DFT results

[PBEsol] Nb2Ni in Fmmm: volume of the conventional unit cell (12 atoms) = 180.8 Å³
[PBEsol] WV3O8 in C2/m: volume of the conventional unit cell = 242.8 Å³, number of atoms in the cell = 24
[OFR2] B2 Mo1 Ta1 in Amm2: volume of the conventional unit cell (8 atoms) = 85.68 Å³
[r2SCAN] Bi2 Mg1 Sr2 in Cmc2_1: volume of the conventional unit cell (20 atoms) = 719.2 Å³, volume per atom = 35.96 Å³
[WC] rock-salt CdO: volume of the conventional unit cell = 104.3 Å³, number of atoms in the cell = 8
[r2SCAN] B4 Co1 Lu1 in Cmcm: volume of the conventional unit cell (Z = 4) = 213.1 Å³
[r2SCAN] La1 P2 Rh1 Ru1 in I-4m2: volume of the conventional unit cell (Z = 2) = 179.0 Å³
[r2SCAN] C2 Si1 V3 in P6_3/mmc: volume of the conventional unit cell = 125.3 Å³, number of formula units Z = 2
[PBE] cubic CaZrO3: volume of the conventional unit cell (Z = 1) = 70.38 Å³
[rVV10] In2SnSi3O11 in P1: volume of the conventional unit cell = 246.8 Å³, number of atoms in the cell = 17
[MACE-MPA-0 (machine-learned potential)] Pt1 S4 Sn1 in P-4m2: volume of the conventional unit cell (Z = 4) = 538.3 Å³
[LDA] Ag1 In2 in Fm-3m: volume of the conventional unit cell = 270.0 Å³, number of formula units Z = 4
[LDA] Cu1 F1 O2 in C222_1: volume of the conventional unit cell (Z = 4) = 153.7 Å³
[MACE-MPA-0 (machine-learned potential)] In1 O3 Sc1 in R3c: volume of the conventional unit cell (hexagonal axes, 30 atoms) = 378.7 Å³
[r2SCAN] B8 Fe4 Ti1 in Immm: volume of the conventional unit cell = 210.1 Å³, number of formula units Z = 2, volume per atom = 8.080 Å³
[SevenNet-l3i5 (machine-learned potential)] Y3ScPd8Cu4 in Immm: volume of the conventional unit cell = 545.5 Å³, number of atoms in the cell = 32
[vdW-DF2] Cu1 Hf1 Zr1 in P4/nmm: volume of the conventional unit cell = 121.6 Å³, number of atoms in the cell = 6, volume per atom = 20.27 Å³
[r²SCAN+rVV10] S3 Sr2 Zn1 in Pnma: volume of the conventional unit cell = 558.7 Å³, number of formula units Z = 4, volume per atom = 23.28 Å³
[PBEsol] GeSn5 in P3m1: volume of the conventional unit cell = 195.7 Å³, number of formula units Z = 1, volume per atom = 32.62 Å³
[PET-OMat-S (machine-learned potential)] Co8 Fe4 Ga3 Si1 in Pm-3m: volume of the conventional unit cell = 185.3 Å³, number of formula units Z = 1, volume per atom = 11.58 Å³
[PBE] As1 Nb1 in I4_1md: volume of the conventional unit cell = 141.8 Å³, number of atoms in the cell = 8, volume per atom = 17.72 Å³
[r²SCAN+U] Mo2 O4 Sr1 in I4_1/amd: volume of the conventional unit cell (28 atoms) = 404.9 Å³
[r2SCAN] Li1 Mo1 N3 Sr1 in Pna2_1: volume of the conventional unit cell (24 atoms) = 382.6 Å³, volume per atom = 15.94 Å³
[LDA] As1 Ca3 N1 in Pm-3m: volume of the conventional unit cell (Z = 1) = 101.9 Å³